| Crystal | Symmetry | System | Functional | r²SCAN bandgap before the G₀W₀ correction [eV] |
|---|---|---|---|---|
| CsBaSi2NH6F22 | P1 | start: r²SCAN | derived from DFT (r²SCAN) | 4.75 |